First-principles data

Q: What does r2SCAN meta-GGA give for the (101) face of Mn3Co4Al (space group I4/mmm, tetragonal) (outermost layer half a plane of Co, subsurface Al)?
A: The work function is 4.52 eV.

Q: What does r2SCAN meta-GGA give for the (110) face of MgPdIn (space group F-43m, cubic)?
A: The work function is 4.00 eV.

Q: What does r2SCAN meta-GGA give for the (130) face of Sc5Ir2Ga5 (space group Immm, orthorhombic)?
A: The work function is 3.82 eV.

Q: What does r2SCAN meta-GGA give for the (001) face of LaNiRhSbP (space group P4/nmm, tetragonal) (outermost layer La, subsurface Rh)?
A: The work function is 2.51 eV.

Task: estimate the r2SCAN meta-GGA result for the (110) face of Ba2FeNi2N2 (space group Cmce, orthorhombic) (outermost layer BaNi, subsurface N).
Answer: work function 2.62 eV

Q: What does r2SCAN meta-GGA give for the (112) face of MgPd5Te (space group P4/mmm, tetragonal)?
A: The work function is 4.65 eV.

Task: estimate the r2SCAN meta-GGA result for the (210) face of Cr3Si-type Mo3Pt.
Answer: work function 4.50 eV

Q: What does HSE06 hybrid DFT give for the (11-20) face of AuInBi (space group P63mc, hexagonal) (slab thickness = 4.5 Å)?
A: The work function is 4.16 eV.

Q: What does r2SCAN meta-GGA give for the (101) face of Ni5AlP (space group P4/mmm, tetragonal) (spin-paired calculation)?
A: The work function is 4.35 eV.

Task: estimate the r2SCAN meta-GGA result for the (221) face of delta-Ni5Ga3 (spin-paired calculation).
Answer: work function 4.90 eV

Task: estimate the r2SCAN meta-GGA result for the (10-10) face of PdSn (space group P63/mmc, hexagonal).
Answer: work function 4.28 eV

Q: What does r2SCAN meta-GGA give for the (100) face of Cr3IrN (space group Pm-3m, cubic) (outermost layer Cr2N, subsurface CrIr)?
A: The work function is 4.18 eV.

Task: estimate the DFT (PBEsol) result for the (001) surface of HfGeTe (space group P4/nmm).
Answer: work function 4.69 eV

Q: What does r2SCAN meta-GGA give for the (100) face of Cu3Al (space group Pmmn, orthorhombic)?
A: The work function is 4.89 eV.

Q: What does DFT-LDA give for the (110) face of TiCu2Ga (space group Fm-3m, cubic) (slab thickness = 6.3 Å)?
A: The work function is 4.82 eV.

Q: What does r2SCAN meta-GGA give for the (001) face of Sr2Rh4PtB4 (space group Fmmm, orthorhombic) (outermost layer Rh2Pt, subsurface 2 B)?
A: The work function is 4.39 eV.